Simulation summary

crystal, space group, system, theory, remark, result
Co₂NbTe₆, R3m, -, r²SCAN+rVV10, -, atomic volume 24.8 Å3/atom
Cu₂In₂TeS₃, C2, -, r²SCAN with spin–orbit coupling, "The undoped crystal's own electrons and holes change the coefficient by 10 μV/K or more up to 10¹⁹ per cm³ at 600 K and up to 10²⁰ at 900 K, and the second set's often at heavier doping and lower temperature too. Those values, of which some even have their sign reversed, hang on the gap, and on giving electrons and holes the same relaxation time. r2SCAN usually makes a gap too narrow. HSE06 gives these bands a gap of 1.01 eV", "S (undoped, 300 K) -434 μV K⁻¹; S (undoped, 600 K) -200 μV K⁻¹; S (undoped, 900 K) -132 μV K⁻¹"
orthorhombic SiP, -, "V(P), 4a site at x = 0, y = 0.11, z = 0.35, growth conditions giving the lowest defect formation energy", r²SCAN+rVV10 with HSE06 band edges, -, defect formation energy of the +1 charge state for E_F at the valence band edge 2.30 eV; defect formation energy of the 0 charge state for E_F at the valence band edge 2.52 eV; defect formation energy of the -1 charge state for E_F at the valence band edge 3.25 eV; defect formation energy of the -2 charge state for E_F at the valence band edge 5.43 eV
YRuSi3, I4mm, -, DFT (r2SCAN), -, DOS at E_F 0.36 per eV per atom
MgHfCo2, Fm-3m, -, DFT (r2SCAN), -, Curie–Weiss temperature -413 K
Sr5LaMg2Ag4, I4/mmm, -, DFT (r2SCAN), -, atomic volume 31.4 Å3/atom
NbWB₃(010) surface, Cmcm, "outermost layer W, subsurface B", DFT (r2SCAN), -, workfunction 4.17 eV
BaHOBr, P6₃mc, -, SG4, without LO-TO splitting, maximum zone-center phonon frequency (no LO-TO splitting) 3660 1/cm
Ba₃SiBr₂, Immm, -, r²SCAN+rVV10, -, solar-weighted absorptance of an optically thick sample 74 %; VLT (10 nm film) 58 %; bandwidth of hyperbolic dispersion 0.00 eV; average interband ε₂ between 800 and 2500 nm 6.2
HfMn6Ga2Sn4, P6/mmm, -, r²SCAN with spin–orbit coupling, -, magnetic anisotropy constant K -1.56 MJ/m³; MAE -0.38 meV per magnetic atom; spin part of the magnetisation 1.03 T
C₁₅H₂₆O₃S, P1, -, r²SCAN+rVV10 shifted to the HSE06 gap, -, threshold energy for direct absorption of 1 per micrometer 5.93 eV; calculated blueshift of the absorption onset from the bandgap 0.07 eV; threshold energy for direct absorption of 10 per micrometer 6.15 eV; direct optical absorption coefficient α at λ = 589 nm 0.00 per μm; photovoltaic efficiency limit of a 0.5 μm film from direct optical transitions 0.0 %
Cu₂Au₄Zn₃, C2/m, -, DFT (r2SCAN), -, bare Drude plasma energy 7.81 eV; lowest unscreened intraband plasma energy over electric-field directions 7.13 eV; −ε_1/ε_2 at 633 nm 2.2; solar-weighted absorptance of an optically thick sample 21 %; VLT (10 nm film) 40 %; bandwidth of hyperbolic dispersion 0.00 eV
LuP₃O₉, Cc, -, r²SCAN+rVV10, -, theoretical density 3.78 g/cm3; formation energy with respect to competing phases 13 meV per atom; cohesion energy 5.85 eV/atom
π-phase Mg₃FeAl₉Si₅(10-11) surface, -, "outermost layer Al, subsurface Si", DFT (r2SCAN), -, workfunction 4.17 eV
ZnPtF₆, R-3, -, DFT (r2SCAN), -, electron eff. mass (ab plane) 3.6 m0; m_e* along c 1.8 m0
RbLi₂Ga₂(BO₃)₃, P2/c, -, DFT (r2SCAN), -, mean vibrational wavenumber of the Rb sublattice 74 1/cm; mean vibrational wavenumber of the Li sublattice 461 1/cm; mean vibrational wavenumber of the Ga sublattice 247 1/cm; mean vibrational wavenumber of the B sublattice 900 1/cm; mean vibrational wavenumber of the O sublattice 507 1/cm
Mg₂ZnP₂, P3m1, "P(Zn), at the chemical potential limit most favorable to the defect", r²SCAN with HSE06 band edges, -, defect formation energy of the +3 charge state for E_F at the valence band edge 0.99 eV; defect formation energy of the +2 charge state for E_F at the valence band edge 1.70 eV; defect formation energy of the +1 charge state for E_F at the valence band edge 1.57 eV; defect formation energy of the 0 charge state for E_F at the valence band edge 2.50 eV; defect formation energy of the -1 charge state for E_F at the valence band edge 3.23 eV; defect formation energy of the -2 charge state for E_F at the valence band edge 4.10 eV
KLaMgBr₆, P-31c, -, r²SCAN+rVV10 shifted to the HSE06 gap, -, refractive index perpendicular to the c axis at 589 nm 1.79; index of refraction along c at a wavelength of 589 nm 1.76
Ni₂Sn, P6₃/mmc, -, DFT (r2SCAN), -, modulus of rigidity (G) 43.9 GPa; Young modulus 121 GPa; Poisson's ratio 0.38; theoretical density 9.61 g/cm3; inverse volume compressibility 165 GPa; universal elastic anisotropy index 1.7
CoSi₂(111) on Ba₃P₂O₈(0001), -, -, r²SCAN+rVV10, this method failed a lab check: work of separation, W_sep 0.34 J/m2
Ta4RhAl, I422, -, HSE12s, -, density of states within about 0.2 eV of the Fermi energy 0.798 states/eV per atom
Ba2SrMgSe2S2, P2/m, 2 + 2 superlattice, DFT (PBEsol), -, conduction-band effective mass 0.42 m0
RbY₅Po₈, C2/m, -, r²SCAN+rVV10, -, average Bader volume of Rb 35.4 Å^3; average Bader volume of Y 17.2 Å^3; average Bader volume of Po 52.3 Å^3
La₆RhIr₃, P2₁/m, -, DFT (r2SCAN), -, 5d orbital population per Ir atom (occupied states) 8.0; centroid of the occupied Ir 5d PDOS (E_F = 0) -2.67 eV